| Crystal | Symmetry | Functional | Unit cell volume [Å³] | Number of formula units Z | Volume per atom [Å³] |
|---|---|---|---|---|---|
| Pd4GeTi | P-6m2 | AM05 | 88.03 | 1 | 14.67 |